Computed values

Within r2SCAN, In2Ga3N5 (space group I-4m2) is found to have an average electron effective mass of 0.10 m₀.
The (010) surface of YB3O6 (space group C2/c) was studied in r2SCAN+rVV10 (remark: perhaps lowered by a distortion), where its surface energy per unit area equals 0.6 J m⁻².
Within r2SCAN, Pt6Ni3La2Ca (space group R-3m, #166) is found to have an E_form of -0.8 eV per atom.
Within r2SCAN+SOC, negative charge carriers (e⁻) in CoSb3 skutterudite (remark: The undoped crystal's own electrons and holes change the coefficient by 10 μV/K or more up to 10¹⁹ per cm³ at 600 K and up to 10²⁰ at 900 K, and the second set's often at heavier doping and lower temperature too. Those values, of which some even have their sign reversed, hang on the gap, and on giving electrons and holes the same relaxation time. HSE06 gives these bands a gap of 0.65 eV) is found to have a Seebeck coefficient S at T = 900 K and doping concentration 1e+18 cm⁻³ of 103 μV K⁻¹, a Seebeck coefficient S at T = 900 K and doping concentration 1e+19 cm⁻³ of -95 μV K⁻¹, a Seebeck coefficient S at T = 900 K and doping concentration 1e+20 cm⁻³ of -378 μV K⁻¹ and a Seebeck coefficient S at T = 900 K and doping concentration 1e+21 cm⁻³ of -203 μV K⁻¹.
Within r2SCAN, Fe2Zr3Si3 (space group Cmcm, #63) is found to have a Zr 4d contribution to N(EF) in states per eV per Zr atom of 0.50, a Fe 3d contribution to N(EF) in states per eV per Fe atom of 0.65 and a Si 3p contribution to N(EF) in states per eV per Si atom of 0.084.
Within r2SCAN+rVV10, sulvanite Cu3NbTe4 (space group P-43m) is found to have an E_form of -0.3 eV per atom.
NbPb2Na3S6 (space group C2/m, #12) was studied in r2SCAN, where its E_form equals -1.1 eV per atom.
Within sX-LDA, Ca2ZnNBi (space group P4/mmm, #123) is found to have a theoretical energy band gap of 0.0 eV.
Within r2SCAN, Zn9Pt4Y11 (space group Cmmm, #65) is found to have an average partial charge on yttrium by Bader partitioning of 1.57 e, an average partial charge on platinum by Bader partitioning of -1.90 e and an average partial charge on zinc by Bader partitioning of -1.07 e.
Within r2SCAN+rVV10, UPd2Cs2Se4 (space group C2/m, #12) is found to have an average partial charge on cesium by Bader partitioning of 0.76 e, an average partial charge on palladium by Bader partitioning of 0.00 e, an average partial charge on uranium by Bader partitioning of 1.93 e and an average partial charge on selenium by Bader partitioning of -0.86 e.
Within r2SCAN+rVV10, NbTa2Te4Se2 (space group P3m1, #156) is found to have a distance between the nearest niobium and selenium atoms of 2.64 Å and a distance between the nearest tantalum and tellurium atoms of 2.78 Å.
Within r2SCAN, Pt12Pd3Ir (space group P4/mmm, #123) is found to have a real permittivity ε′ at 633 nm of -26 and an ε2 at 633 nm of 22.